Y2CuZn4Ga3 (#115); SevenNet-0 (machine-learned potential); conventional cell volume 180.0 Å³; number of formula units Z 1
ordered inverse spinel dimagnesium titanate; r2SCAN+U; conventional cell volume (Z = 4) 300.7 Å³; volume per atom 10.74 Å³
CrB-type yttrium monosilicide; PET-OMat-S (machine-learned potential); conventional cell volume (8 atoms) 173.6 Å³
MgZr2Rh (#99); HSE06; conventional cell volume 78.19 Å³; number of formula units Z 1
USi3 (uranium trisilicide) (#221); PET-OMat-S (machine-learned potential); conventional cell volume 64.92 Å³; number of atoms in the cell 4
BaNb3O7N (#8); r2SCAN; conventional cell volume (Z = 4) 719.5 Å³; volume per atom 14.99 Å³
TiNbGe (P-62m); optB88-vdW; conventional cell volume (Z = 3) 150.5 Å³
NaBiTi2O6 (BNT) (#146); r2SCAN+rVV10; conventional cell volume (hexagonal axes, Z = 3) 348.0 Å³
MgCdZn4Te6 (#156); PET-OMAD-S (machine-learned potential); conventional cell volume (Z = 1) 358.5 Å³; volume per atom 29.88 Å³
KNaCuAs (#51); PBEsol; conventional cell volume (16 atoms) 382.9 Å³
Al4Cr2O9 (#165); r2SCAN+U; conventional cell volume 267.3 Å³; number of formula units Z 2
ZnCd5Se3TeS2 (#6); Stillinger-Weber (force field); conventional cell volume 321.0 Å³; number of formula units Z 1
Rb2Ga2SeTe3 (#5); r2SCAN+D3(BJ)+SOC; conventional cell volume 561.8 Å³; number of formula units Z 2; volume per atom 35.11 Å³
AlSI (C2/m); r2SCAN+rVV10; conventional cell volume (12 atoms) 357.2 Å³
Pd5Au2Cu (#139); BEEF-vdW; conventional cell volume 257.1 Å³; number of formula units Z 2
Rh (elemental rhodium) (#139); rev-vdW-DF2; conventional cell volume 28.63 Å³; number of atoms in the cell 2; volume per atom 14.31 Å³